r2SCAN+rVV10 run on (S8)3(AsI3) (space group R3m) finished: electron eff. mass (ab plane) = 33 m_e, electron effective mass along c = 1.6 m_e
r²SCAN run on Be2F5Rb (space group C2, No. 5) finished: electron effective mass along c = 0.57 m_e, effective mass of electrons normal to the (100) plane = 0.60 m_e, electron effective mass along b = 0.60 m_e